First-principles data

ordered Hf$_{0.5}$Zr$_{0.5}$N (R-3m) by PET-MAD-S 1.6 (machine-learned potential) -> average volume per atom 11.9 Å³ per atom
BaMgSiO$_4$ (P6$_3$) by r2SCAN+U, at the ground state's structure -> estimated energy separation from the Ce³⁺ 5d state to the conduction band minimum 0.90 eV